Computed values

According to r²SCAN, Ta3S4 (C2/m) has a mean Bader atomic volume of tantalum of 13.5 Å3 and a mean Bader atomic volume of sulfur of 20.4 Å3. At the r²SCAN+rVV10 level, RbK2LaI6 (R3, #146) shows an energy above hull (E_hull) of 66 meV/atom, an atomization energy per atom of 3.25 eV per atom, a ρ of 3.58 g cm⁻³ and a spin-orbit-corrected formation energy per atom of -1.673 eV per atom. According to r²SCAN, Np2Rh3Ir3 (Pmmm) has an atomic volume of 16 Å³/atom. According to PBEsol, MgTi2Ir3 (P4/mmm, #123) has a lowest ω_opt(Γ) (< 0 if imaginary) of 75.99 cm-1. According to r²SCAN, the point defect Si_As in In2AlAs2Sb (I-4m2, #119) (1 in every 10 substituted) (remark: doubtful) has a substitution energy of 1.7 eV. At the r²SCAN level, τ-MnAl shows a percentage lattice strain Δa/a at 1% volume dilatation of 0.25 and a relative change in cell parameter c (%) for a relative volume change of 1% of 0.51. According to PBEsol, Sr2Li2CoO2Se2 (I4/mmm) has an atomic volume of 17 Å³/atom. At the r²SCAN level, Er2Zn(SO4)2(TeO3)2 (P-1, #2) shows a single-crystal elastic constant C11 of 117 GPa, a single-crystal elastic constant C12 of 22.8 GPa, a single-crystal elastic constant C13 of 39.0 GPa, a single-crystal elastic constant C22 of 110 GPa, a single-crystal elastic constant C23 of 37.7 GPa and a single-crystal elastic constant C33 of 84.3 GPa. According to r²SCAN, Ti6Nb4CoPd (I4/mmm, #139) has a lowest ω_opt(Γ) (< 0 if imaginary) of -26.42 cm-1. According to r²SCAN+rVV10, BaSr2LaSe4 (P2/m, #10) has a reflectance at 450 nm of 15 %, a reflectance at 550 nm of 11 %, a reflectance at 633 nm of 8 % and a reflectance at 650 nm of 7 %. At the r²SCAN level, CaScGaS4 (Imma, #74) (300 K) shows a phonon frequency at 50% of cumulative κ_lat (grain size 100 nm) of 78 cm-1 and a phonon frequency at 90% of cumulative κ_lat (grain size 100 nm) of 181 cm-1. At the r²SCAN with spin–orbit coupling level, CuMoO3F2 (P21/m, #11) shows an orbital moment μL of Cu with magnetisation parallel to [1 0 −2] of 0.032 μB and an orbital magnetic moment of copper with spins along the b axis of 0.054 μB. At the r²SCAN level, SrAl2S4 (I422, #97) ((110) plane strained biaxially by -1.6%) shows a lowest ω_opt(Γ) (< 0 if imaginary) of 62.78 cm-1, a mean clamped-ion dielectric constant of 4.277 and a static refractive index n(0) averaged over directions of 2.068. According to r²SCAN+rVV10, ZnGa3ON3 (P1) has a magnetic moment of 0.0 Bohr magnetons per atom. At the r²SCAN level, Co3Ir (I4/mmm, #139) shows a volume magnetization μ0M of 1.66 T and a spin polarization at the Fermi level of -60 %. According to r²SCAN, the inner-shell 3d electrons of Ru atoms in tetragonal NbRu (reference: ruthenium, in space group 194) has a binding energy below the Fermi energy of 279.83 eV, a core-electron binding energy shift (ΔCEBE) of -0.17 eV, an initial-state contribution to the core-level shift of -0.11 eV and a final-state contribution to the core-level shift of -0.05 eV. According to r²SCAN, K3Li2TlF9 (P-3m1, #164) has an atomic volume of 14 Å³/atom. According to r²SCAN+rVV10, C14H12N2NiO4 (P21/c) has a m*_DOS (electrons) of 25 m₀, an effective DOS Nc (T = 300 K) of 3.1e+21 per cm³, a ΔE to next CB of 0.00 eV, a hole effective mass of 4.4 m₀, a hole DOS mass mdh of 8.6 m₀ and an effective density of states for holes at room temperature of 6.3e+20 per cm³. At the r²SCAN with HSE06 band edges level, Cr on Mg's site in Ba2MgB6O12 (R-3) (remark: further charges may be stable) shows a ZPL position for hole capture by a center of charge 0 of 4.82 eV, a lattice relaxation energy for hole capture by the 0 charge state of 1.90 eV, an average phonon energy ⟨ħω⟩ for hole trapping at a defect of charge 0 of 69 meV, a S (Huang–Rhys, lower bound) for h⁺ capture at q = 0 of 27.3 and a peak emission energy Eem for hole capture at charge 0 (if radiative) of 2.92 eV. At the HSE06 level, the point defect Mg_Al in Zn2AlO2N (Cmc21, #36) shows an ε(+/0) − Ev of 0.34 eV, an Ec − ε(+/0) of 2.97 eV, an ε(0/-) − Ev of 1.16 eV and an Ec − ε(0/-) of 2.15 eV. According to r²SCAN+rVV10, ordered La3GeTe1.5Se0.5 (C2/m, #12) has an electronic DOS at the Fermi energy of 0.37 per eV per atom. At the r²SCAN+rVV10 level, Li2TlTmCl6 (R-3, #148) shows a ΔEf of -2.2 eV per atom. At the r²SCAN with HSE06 band edges level, the point defect N_Se in Cu2HgGeSeS3 (Cm, #8) shows an ε(0/-) − Ev of 0.04 eV and an Ec − ε(0/-) of 0.90 eV. According to r²SCAN+rVV10, C15H11BF2N2 (C2/c, #15) has a mean Bader charge on carbon atoms of 0.10 e, a mean Bader charge on hydrogen atoms of 0.08 e, a mean Bader charge on boron atoms of 2.43 e, a mean Bader charge on nitrogen atoms of -1.54 e and a mean Bader charge on fluorine atoms of -0.86 e.